Simulation summary

compound, symmetry, method, result
PrNi5Sn, P63/mmc, DFT (r2SCAN), E_hull 16 meV/atom; D(E_F) 0.67 per eV per atom; Sommerfeld constant without mass enhancement 11.13 mJ/(mol K²); ρ 8.98 g/cc; total magnetization excluding 4f moments 0.00 μB per formula unit; E_form (SOC) -0.274 eV per atom
ZrNbAl₂, Pnma, DFT (r2SCAN), E_hull 111 meV/atom; E_coh per atom 5.22 eV per atom; D(E_F) 0.45 per eV per atom; Sommerfeld constant without mass enhancement 4.20 mJ/(mol K²); ρ 5.37 g/cc
LaMgZn2In, I-4m2, DFT (r2SCAN), E_hull 0.0 meV/atom; E_coh per atom 2.63 eV per atom; D(E_F) 0.48 per eV per atom; Sommerfeld constant without mass enhancement 5.65 mJ/(mol K²); ρ 6.04 g/cc
La₄CoSn₈, Pmm2, DFT (r2SCAN), E_hull 17 meV/atom; E_coh per atom 4.23 eV per atom; D(E_F) 0.40 per eV per atom; Sommerfeld constant without mass enhancement 12.2 mJ/(mol K²); ρ 7.05 g/cc; E_form (SOC) -0.657 eV per atom
Sr₄La₂Bi₃O₂, I4/mmm, r2SCAN+rVV10, E_hull 67 meV/atom; E_coh per atom 4.55 eV per atom; D(E_F) 0.38 per eV per atom; Sommerfeld constant without mass enhancement 9.9 mJ/(mol K²); ρ 6.48 g/cc; E_form (SOC) -1.846 eV per atom
Ag₂CuInSe₄, I4̄2m, DFT (r2SCAN), E_hull 96 meV/atom; E_coh per atom 3.02 eV per atom; D(E_F) 0.50 per eV per atom; Sommerfeld constant without mass enhancement 9.44 mJ/(mol K²); ρ 6.43 g/cc
La4ReBr5, C2/m, r2SCAN+rVV10, E_hull 49 meV/atom; E_coh per atom 4.77 eV per atom; D(E_F) 0.48 per eV per atom; Sommerfeld constant without mass enhancement 11.2 mJ/(mol K²); ρ 5.54 g/cc; E_form (SOC) -1.529 eV per atom
Ca₂Rh₃P₃, Immm, DFT (r2SCAN), E_hull 41 meV/atom; E_coh per atom 4.93 eV per atom; D(E_F) 0.31 per eV per atom; Sommerfeld constant without mass enhancement 5.84 mJ/(mol K²); ρ 5.95 g/cc
Y₆Cu₅Au, Cmmm, DFT (r2SCAN), E_hull 23 meV/atom; E_coh per atom 4.31 eV per atom; D(E_F) 0.53 per eV per atom; Sommerfeld constant without mass enhancement 15.1 mJ/(mol K²); ρ 6.84 g/cc; E_form (SOC) -0.346 eV per atom
BiSn₂S₄, R3̄m, r2SCAN+rVV10, E_hull 112 meV/atom; E_coh per atom 3.50 eV per atom; D(E_F) 0.60 per eV per atom; Sommerfeld constant without mass enhancement 9.87 mJ/(mol K²); ρ 5.54 g/cc; E_form (SOC) -0.344 eV per atom
Ca3Au14Bi, P3m1, DFT (r2SCAN), E_hull 7 meV/atom; E_coh per atom 3.57 eV per atom; D(E_F) 0.26 per eV per atom; Sommerfeld constant without mass enhancement 11.0 mJ/(mol K²); ρ 14.05 g/cc; E_form (SOC) -0.432 eV per atom
Ti2NbGe, P4/mmm, DFT (r2SCAN), E_hull 93 meV/atom; E_coh per atom 5.33 eV per atom; D(E_F) 0.77 per eV per atom; Sommerfeld constant without mass enhancement 7.28 mJ/(mol K²); ρ 6.63 g/cc
CuAg₄S₂, R3̄m, DFT (r2SCAN), E_hull 96 meV/atom; E_coh per atom 3.08 eV per atom; D(E_F) 0.37 per eV per atom; Sommerfeld constant without mass enhancement 6.16 mJ/(mol K²); ρ 7.26 g/cc
Ba₂CaAg₂, P4/mbm, DFT (r2SCAN), E_hull 14 meV/atom; E_coh per atom 2.60 eV per atom; D(E_F) 0.65 per eV per atom; Sommerfeld constant without mass enhancement 7.60 mJ/(mol K²); ρ 4.79 g/cc
CuNiO₂, P6₃/mmc, r2SCAN+U, E_hull 134 meV/atom; D(E_F) 0.39 per eV per atom; Sommerfeld constant without mass enhancement 3.64 mJ/(mol K²); ρ 6.09 g/cc
Mg3Rh2P2, Pbcm, DFT (r2SCAN), E_hull 20 meV/atom; E_coh per atom 4.03 eV per atom; D(E_F) 0.29 per eV per atom; Sommerfeld constant without mass enhancement 4.76 mJ/(mol K²); ρ 4.97 g/cc
La₂Zn₃Al₅, Ibam, DFT (r2SCAN), E_hull 1 meV/atom; E_coh per atom 3.51 eV per atom; D(E_F) 0.25 per eV per atom; Sommerfeld constant without mass enhancement 5.9 mJ/(mol K²); ρ 5.03 g/cc
Y3AuAl3Sn2, P-62m, DFT (r2SCAN), E_hull 42 meV/atom; E_coh per atom 4.37 eV per atom; D(E_F) 0.45 per eV per atom; Sommerfeld constant without mass enhancement 9.45 mJ/(mol K²); ρ 6.43 g/cc; E_form (SOC) -0.709 eV per atom
Sc4InSiC2, P-6m2, DFT (r2SCAN), E_hull 79 meV/atom; E_coh per atom 5.46 eV per atom; D(E_F) 0.34 per eV per atom; Sommerfeld constant without mass enhancement 6.32 mJ/(mol K²); ρ 4.12 g/cc
BaAu5Si2, Immm, DFT (r2SCAN), E_hull 76 meV/atom; E_coh per atom 3.93 eV per atom; D(E_F) 0.30 per eV per atom; Sommerfeld constant without mass enhancement 5.60 mJ/(mol K²); ρ 11.93 g/cc; E_form (SOC) -0.376 eV per atom
VMnP, Pnma, DFT (r2SCAN), E_hull 0.0 meV/atom; E_coh per atom 4.51 eV per atom; D(E_F) 0.60 per eV per atom; Sommerfeld constant without mass enhancement 4.26 mJ/(mol K²); ρ 6.34 g/cc
Y₅TeSe₄, C2/m, r2SCAN+rVV10, E_hull 33 meV/atom; E_coh per atom 5.43 eV per atom; D(E_F) 0.48 per eV per atom; Sommerfeld constant without mass enhancement 11.4 mJ/(mol K²); ρ 5.98 g/cc; E_form (SOC) -1.929 eV per atom
Cr₃Mn₃P₂, C2, DFT (r2SCAN), E_hull 52 meV/atom; E_coh per atom 3.70 eV per atom; D(E_F) 0.57 per eV per atom; Sommerfeld constant without mass enhancement 10.80 mJ/(mol K²); ρ 5.98 g/cc
TaNbNi, Fddd, DFT (r2SCAN), E_hull 18 meV/atom; E_coh per atom 6.54 eV per atom; D(E_F) 1.15 per eV per atom; Sommerfeld constant without mass enhancement 8.10 mJ/(mol K²); ρ 11.86 g/cc; E_form (SOC) -0.198 eV per atom
SrCaMgZn, F4̄3m, DFT (r2SCAN), E_hull 94 meV/atom; E_coh per atom 1.84 eV per atom; D(E_F) 0.79 per eV per atom; Sommerfeld constant without mass enhancement 7.44 mJ/(mol K²); ρ 2.98 g/cc
ScZr₃Ni₂, Pmc2₁, DFT (r2SCAN), E_hull 72 meV/atom; E_coh per atom 5.33 eV per atom; D(E_F) 0.76 per eV per atom; Sommerfeld constant without mass enhancement 10.74 mJ/(mol K²); ρ 6.30 g/cc
NbMnB, P6̄2m, DFT (r2SCAN), E_hull 69 meV/atom; E_coh per atom 5.78 eV per atom; D(E_F) 0.40 per eV per atom; Sommerfeld constant without mass enhancement 2.82 mJ/(mol K²); ρ 7.97 g/cc
RhPtAg, P4/nmm, DFT (r2SCAN), E_hull 33 meV/atom; E_coh per atom 4.69 eV per atom; D(E_F) 0.78 per eV per atom; Sommerfeld constant without mass enhancement 5.52 mJ/(mol K²); ρ 14.67 g/cc; E_form (SOC) -0.017 eV per atom
Cu4VCl6F, Cm, r2SCAN+U, E_hull 130 meV/atom; D(E_F) 0.53 per eV per atom; Sommerfeld constant without mass enhancement 15.0 mJ/(mol K²); ρ 3.51 g/cc
YbBe₂AsP, P3m1, DFT (r2SCAN), E_hull 5 meV/atom; E_coh per atom 4.00 eV per atom; D(E_F) 0.24 per eV per atom; Sommerfeld constant without mass enhancement 2.85 mJ/(mol K²); ρ 6.04 g/cc; E_form (SOC) -0.821 eV per atom
Mg₂TiPd₉, P4/mmm, DFT (r2SCAN), E_hull 9 meV/atom; E_coh per atom 4.29 eV per atom; D(E_F) 0.85 per eV per atom; Sommerfeld constant without mass enhancement 23.9 mJ/(mol K²); ρ 9.69 g/cc
Ca3Pd4Ga4, I-43m, DFT (r2SCAN), E_hull 27 meV/atom; E_coh per atom 3.84 eV per atom; D(E_F) 0.24 per eV per atom; Sommerfeld constant without mass enhancement 6.4 mJ/(mol K²); ρ 6.00 g/cc